Simulation summary

* (BBrCl2)(BBr3) (space group Pm): r2SCAN+rVV10 energy above the hull (EAH) 3 meV per atom, atomization energy per atom 3.40 eV per atom, density 3.01 g cm⁻³